First-principles data

Compound; Symmetry; Functional; Cell volume V (13 atoms) [Å³]
hexagonal ZrMn6GaSn5; #187; SevenNet-l3i5 (machine-learned potential); 222.1